r2SCAN meta-GGA run on TbRhSb (Pnma) finished: imaginary part of the interband dielectric function at 3 eV = 12, imaginary part of the interband dielectric function at 5 eV = 9.1
r2SCAN+rVV10 run on Nb2NiSeS4 (Cmcm) finished: imaginary part of the interband dielectric function at 0.5 eV = 8.0, imaginary part of the interband dielectric function at 0.75 eV = 9.3, imaginary part of the interband dielectric function at 1 eV = 7.0, imaginary part of the interband dielectric function at 1.25 eV = 9.7, imaginary part of the interband dielectric function at 1.5 eV = 12, imaginary part of the interband dielectric function at 2 eV = 14
r2SCAN meta-GGA run on TiMnCoGa (Pmmm) finished: imaginary part of the interband dielectric function at 0.5 eV = 37, imaginary part of the interband dielectric function at 0.75 eV = 33, imaginary part of the interband dielectric function at 1 eV = 38, imaginary part of the interband dielectric function at 1.25 eV = 43, imaginary part of the interband dielectric function at 1.5 eV = 33, imaginary part of the interband dielectric function at 2 eV = 24
r2SCAN meta-GGA run on Ba2SrMg3 (P4/mmm) finished: imaginary part of the interband dielectric function at 0.5 eV = 61, imaginary part of the interband dielectric function at 0.75 eV = 36, imaginary part of the interband dielectric function at 1 eV = 15, imaginary part of the interband dielectric function at 1.25 eV = 9.1, imaginary part of the interband dielectric function at 1.5 eV = 10, imaginary part of the interband dielectric function at 2 eV = 12